Compound & Space group & System & Theory & Remark & Result \\
\hline
Hf$_6$V$_2$Ge & P-3m1 & - & DFT (r2SCAN) & - & largest atomic moment 1.92 μB; magnetisation 0.00 T; size of the spin polarisation at Fermi level 0.00 %; lead of parallel spins over the best other order -33 meV per magnetic atom \\
Ca2MnN3 & C2/c & - & DFT (r2SCAN) & - & elastic constant (C46) -7.4 GPa \\
Ca$_4$Au$_3$In & Pmm2 & - & DFT (r2SCAN) & - & electrons per atom (filled shells, Au 5d) 9.8; band centre from the Fermi level (filled shells, Au 5d) -4.75 eV; electrons per atom (filled shells, In 5s) 1.6; band centre from the Fermi level (filled shells, In 5s) -5.42 eV; electrons per atom (filled shells, In 5p) 3.0; band centre from the Fermi level (filled shells, In 5p) -1.71 eV \\
TaMnNi14 & P4/mmm & - & DFT (r2SCAN) & - & states at Fermi level with spin-orbit coupling 1.10 per eV per atom; cohesive energy with spin-orbit coupling 4.76 eV/atom \\
Nb3Ni2Si3 & Cmcm & (010) surface, no spin & DFT (r2SCAN) & - & work function 4.48 eV \\
La$_3$RhPd$_2$Sn$_3$ & P-62m & - & DFT (r2SCAN) & metallic, and in good metals electrons carry most of the heat & bulk over shear modulus 2.18; longitudinal sound speed 4.19 km/s; transverse sound speed 2.23 km/s; mean sound speed 2.50 km/s; Debye temperature 259 K; minimum lattice thermal conductivity 0.58 W/(m K) \\
La$_2$AuGaTe$_5$ & Cmc2$_1$ & - & r2SCAN+rVV10 & - & energy above hull 74 meV/atom; cohesive energy 4.20 eV/atom; density 7.06 g/cm³; formation energy with spin-orbit coupling -1.107 eV/atom \\
Au2N2C2SO & Pm & on the lattice of Ag2N2C2SO & rev-vdW-DF2 & - & electron effective mass 0.75 electron masses \\
SrCuSbTe$_3$ & P2$_1$/m & CB electrons & r2SCAN + spin-orbit coupling & The undoped crystal's own electrons and holes change the coefficient by 10 μV/K or more up to 10¹⁸ per cm³ at 600 K and up to 10¹⁹ at 900 K, and the second set's often at heavier doping and lower temperature too. Those values hang on the gap, and on giving electrons and holes the same relaxation time. r2SCAN usually makes a gap too narrow. HSE06 gives these bands a gap of 0.89 eV & Seebeck coefficient at 300 K (doping 1e+18 per cm³) -391 μV/K; Seebeck coefficient at 300 K (doping 1e+19 per cm³) -204 μV/K; Seebeck coefficient at 300 K (doping 1e+20 per cm³) -70 μV/K; Seebeck coefficient at 300 K (doping 1e+21 per cm³) -25 μV/K \\
ordered InAs$_{0.875}$P$_{0.125}$ & F-43m & As–In antisite pair, charge: 0 & r2SCAN+rVV10 & - & energy to exchange two nearby atoms 2.72 eV \\
Sr$_2$ZnMoO$_6$(100) slab & I4/m & - & DFT (r2SCAN) & - & surface energy 0.94 J/m² \\
GaAlO3 & Pna21 & - & DFT (r2SCAN) & - & nearest neighbours (Al–O) 1.80 Å; nearest neighbours (Ga–O) 1.81 Å \\
Fr$_2$LiBiBr$_6$ & Fm-3m & - & r2SCAN shifted to the HSE06 gap + spin-orbit coupling & - & onset of direct absorption at 10 per μm 3.25 eV; direct absorption at 589 nm 0.00 per μm; efficiency of an ideal solar cell 0.5 μm thick by direct absorption 3.2 % \\
Cu$_5$GaAl$_2$ & I4/mmm & - & DFT (r2SCAN) & - & elastic constant (C11) 251 GPa; elastic constant (C12) 44.2 GPa; elastic constant (C13) 130 GPa; elastic constant (C33) 175 GPa; elastic constant (C44) 109 GPa; elastic constant (C66) 6.1 GPa \\
monoclinic BiVO$_4$(010)/SiO$_2$(110) [I-42d] stack & - & - & r2SCAN+rVV10 & - & shortest distance across 1.67 Å; interface dipole -1.58 eV \\
Ca6Zn16N & Im-3m & - & DFT (r2SCAN) & - & formation energy -0.34 eV per atom \\
Fe$_2$GaGe & Fm-3m & - & DFT (LDA) & - & calculated band gap 0.00 eV \\
MnCo2In3 & P4/mmm & - & DFT (LDA) & - & magnetic moment 0.76 μB per atom \\
cubic SrF2 & Fm-3m & - & DFT (r2SCAN) & - & vibrational free energy (50 K) 40 meV/atom; vibrational free energy (100 K) 38 meV/atom; vibrational free energy (200 K) 25 meV/atom; vibrational free energy (298 K) 1 meV/atom; vibrational free energy (600 K) -112 meV/atom; vibrational free energy (1000 K) -321 meV/atom \\
AgIn(SeO$_4$)$_2$ & C2/m & - & DFT (r2SCAN) & - & energy above hull 1 meV/atom; cohesive energy 3.64 eV/atom; density 4.82 g/cm³ \\
K4ZnU3N8 & R-3m, #166 & - & DFT (r2SCAN) & - & electron mass (in the ab plane) 2.2 m_e; electron mass (along c) 3.6 m_e \\
Hf2ZrTiN2 & Pm & 1 + 1 superlattice & r2SCAN+SOC & - & density of states within about 0.4 eV of the Fermi level 0.665 states/eV per atom \\
InAsS & P3m1 & - & optB86b-vdW & - & density 4.81 g/cm³; energy above competing phases 50 meV/atom \\
perovskite ScVO$_3$(111) slab & - & - & DFT (r2SCAN) & may be polar & surface energy 1.61 J/m² \\